Computed values

Formula  Space group  System  experiment  Theory  Remark  Result
TeF₆  Pnma  -  -  r²SCAN+rVV10  -  calculated E_gap 5.60 eV
SrAgSbTe₃  P2₁/m  -  -  r²SCAN+rVV10  -  Vzz(Sb) -6.08 ×10²¹ V/m²; electric field gradient asymmetry η at the antimony nucleus 0.12; Sb NQCC (absolute value) 79.8 MHz; max. NQR freq. (Sb) 23.9 MHz
V3C  Cmcm  -  -  DFT (PBEsol)  -  ρ(300 K) 21.4 μΩ cm
CuGa₃P₂Se₂  P4̄m2  -  -  DFT (PBEsol)  -  E_form -0.43 eV/atom
PbSb₂Te₄  R3̄m  -  -  r²SCAN+SOC  The undoped crystal's own electrons and holes change the coefficient by 10 μV/K or more up to 10¹⁸ per cm³ at 300 K, up to 10¹⁹ at 600 K and up to 10²⁰ at 900 K, and the second set's often at heavier doping and lower temperature too. Those values hang on the gap, and on giving electrons and holes the same relaxation time. r2SCAN usually makes a gap too narrow. HSE06 gives these bands a gap of 0.12 eV  undoped Seebeck coefficient at 300 K -24 uV/K; undoped Seebeck coefficient at 600 K 8 uV/K; undoped Seebeck coefficient at 900 K 11 uV/K
Cr₂P  P6̄2m  -  -  r²SCAN+SOC  -  MAE per unit volume 0.44 MJ/m³; MAE 0.054 meV per magnetic atom; anisotropy field 4.0 T; magnetic hardness parameter κ 2.67; theoretical (BH)_max 15 kJ/m³; total spin magnetisation (μ₀M_spin) 0.28 T
BaTeO₄  P2₁/c  temperature: 300 K  -  DFT (r2SCAN)  -  lattice component of thermal conductivity (κl) 2.1 W/mK; isotopically pure lattice thermal conductivity 2.1 W/mK; lattice thermal conductivity of a polycrystal with 100 nm grains 1.7 W/mK; lattice thermal diffusivity 1.1 mm²/s; CV/V 1.87 MJ/(m³ K); heat-capacity-weighted mean anharmonic linewidth relative to frequency (%) 1.8
Cu₂Sb  P4/nmm  -  formation enthalpy = -12.6 kJ/mol (γ)  DFT (LDA)  -  E_form 0.02 eV/atom
Sr₃GeN₃  R3̄  -  -  DFT (r2SCAN)  -  frequency of the strongest IR mode 527 cm-1; IR intensity of the most intense mode 1808 km/mol; sum of IR intensities 6746 km/mol; ωLO,max 609 cm-1
NiFe₂Se₄  C2/m  biaxially strained by -1.5% in the (001) plane  -  DFT (LDA)  -  density of states N(E) averaged over approximately EF ± 0.2 eV 0.996 states/eV per atom; spin polarization P close to the Fermi level -41.08 %; maximum spin magnetic moment on a single atom 1.780 μ_B
Bi₂GeO₅  Cmc2₁  -  Bi2GeO5 (orthorhombic, Cmc21): optical gap = 3.35 eV (powder, nanostructure, from absorption edge near 370 nm, nanosheet microflowers, UV-vis diffuse reflectance)  hybrid DFT (HSE06)  -  calculated direct band gap 3.84 eV; calculated Eg (with SOC) 3.44 eV
Eu₃CdO  Pm3̄m  -  -  r²SCAN+rVV10  -  color coordinate L* 70; color coordinate a* -2; CIELAB b* 1; colour coordinate C* (CIELAB) 2